We ran LDA on CuAuSn8 (C222, orthorhombic) (remark: doubtful: it includes the strain energy of another functional's geometry) and found that its energy relative to the composition-weighted average of AuSn4 and CuSn4 in their Ccce forms is 2.019 meV/atom. When NaAg2Br2Cl (Cmc21) is calculated with r2SCAN+rVV10, the electron DOS mass mde is 0.34 m_e, the effective density of states in the conduction band at 300 K is 5e+18 cm^-3, the energy difference between the first and second conduction bands is 1.92 eV, the hole effective mass is 2.9 m_e, the valence band DOS mass is 4.8 m_e and the effective density of states in the valence band at 300 K is 2.6e+20 cm^-3. When ordered Sc0.25In0.5Ga0.25N (C2/m, monoclinic) (biaxially strained by +3% in the (010) plane, cell otherwise fixed) is calculated with PBEsol, the theoretical lowest direct bandgap is 0.740 eV. When Na4CP2O7·2H2O (P-4) is calculated with r2SCAN+rVV10 shifted to the HSE06 gap, the direct-transition absorption onset at α = 1 × 10⁴ cm⁻¹ is 3.85 eV, the theoretical absorption onset energy minus bandgap is 0.07 eV, the direct-transition absorption onset at α = 10 × 10⁴ cm⁻¹ is 5.80 eV, the optical absorption coefficient for vertical transitions at a wavelength of 589 nm is 0.00 per μm and the η_max of an ideal 0.5 μm thick solar cell (direct transitions only) is 0.1 %. We ran optB86b-vdW on Ru2PdPtO8 (Immm, orthorhombic) (remark: doubtful: it includes the strain energy of another functional's geometry) and found that its formation enthalpy is -0.95 eV atom⁻¹. When ZnCrSF5 (P1) is calculated with r2SCAN+U shifted to the HSE06 gap, the index of refraction at 589 nm approximately perpendicular to the bc-plane is 1.60, the principal refractive index at 589 nm (7° from b) is 1.64 and the 589 nm refractive index for polarization 21° off the c-axis is 1.83. When NaPdF4 (P21/c, monoclinic) is calculated with r2SCAN, the distance between the nearest palladium and fluorine atoms is 1.93 Å and the distance between the nearest sodium and fluorine atoms is 2.24 Å. We ran r2SCAN on Zr2N2Se (P63/mmc) and found that its electron effective mass is 0.43 m_e. We ran r2SCAN on LaAcNb2O8 (I-4, tetragonal) and found that its formation enthalpy is -3.42 eV atom⁻¹. We ran PBEsol on the neutral Ta vacancy in TaNb3V2C3 (P3m1, trigonal) (36-atom supercell, referenced to the pure elements) and found that its E_form is 5.04 eV. When As34Ge30Te36 glass is calculated with r2SCAN+rVV10 (remark: a learned potential made the glass), the density is 5.23 g/cc. When Cu3HfO5 (P21, monoclinic) is calculated with r2SCAN, the formation enthalpy is -1.73 eV atom⁻¹. When V2Cr4Zn3C3 (C2/c, monoclinic) is calculated with r2SCAN, the average net Bader charge per V atom is 1.25 e, the average net Bader charge per Cr atom is 0.91 e, the average net Bader charge per Zn atom is -0.40 e and the average net Bader charge per C atom is -1.64 e. We ran HSE06 on SnTe (tin telluride) (Pnma, orthorhombic) and found that its theoretical smallest direct band-gap energy Eg,dir is 0.95 eV. When SnTe (Fm-3m) is measured, the band gap is 0.18 eV. We ran r2SCAN on YIrPtGe2 (P4/nmm, tetragonal) and found that its theoretical band gap with SOC is 0.00 eV. When Si0.51Mg0.22Y0.16Sc0.11O1.645 glass is calculated with a learned potential, the density is 3.136 g/cc, the number of atoms per unit volume is 76.660 atoms/nm³ and the average cation coordination is 4.796.